{"formula": "Sb16TeSe5", "sg": "P2/m", "xc": "PET-OMAD-S (machine-learned potential)", "remark": "doubtful: it includes the strain energy of another functional's geometry", "mixing energy relative to Sb8Te3 and Sb8Se3 in the R-3m structure [meV per atom]": 5.727}